Computed values

| compound | symmetry | case | theory | result | experimental value |
|---|---|---|---|---|---|
| CsLiHfSe3 | No. 11 | - | r2SCAN+rVV10 shifted to the HSE06 gap | n∞ 2.41; high-frequency dielectric constant ε∞ 5.80; refractive index at a wavelength of 589 nm 2.72; birefringence Δn at long wavelengths 0.240; birefringence at 589 nm 0.575; lowest photon energy with direct absorption coefficient α_dir ≥ 1 μm⁻¹ 2.23 eV | - |
| Mn2Co3NiAu2N | No. 42 | ε_biax = -0.75% in the (001) plane | DFT-PBEsol | near-Fermi-level density of states (DOS, window half-width ≈ 0.2 eV) 0.703 states/eV per atom; spin polarization near EF -24.20 %; highest spin moment of any atom 2.679 μ_B; elastic strain energy 1.242 meV/atom; average in-plane stress (tensile positive) -2.341 GPa | - |
| Ti(SeO3)2 | No. 146 | - | r2SCAN+rVV10 | Ti 3d electron count per atom (filled states) 2.0; Ti 3d-band center vs. VBM (occupied states) -3.82 eV; Se 4p electron count per atom (filled states) 2.1; Se 4p-band center vs. VBM (occupied states) -5.18 eV; O 2p electron count per atom (filled states) 4.8; O 2p-band center vs. VBM (occupied states) -3.03 eV | - |
| inverse spinel NiFe2O4 | Imma | - | r2SCAN+rVV10 | max. atomic moment 3.81 μ_B; volume magnetization μ0M 0.33 T; min(E_non-FM) − EFM -307 meV per magnetic atom | NiFe2O4 (Fd-3m): ordered moment = 4.73 μB (for Fe, octahedral site, neutron diffraction); NiFe2O4 (spinel, Fd-3m): saturation magnetisation = 0.339 T (298 K) |